Computed values

HgTeWO6 (P-421m); GGA-PBE; unit-cell volume (18 atoms) 274.2 Å³
Al3GeIrSiY3 (P-6); r²SCAN; unit-cell volume (Z = 1) 175.6 Å³; volume per atom 19.51 Å³
InNY3 (Pm-3m); r²SCAN; unit-cell volume 111.3 Å³; number of formula units Z 1
AlCu2InS2Se2 (P1); LDA; unit-cell volume 163.8 Å³; number of atoms in the cell 8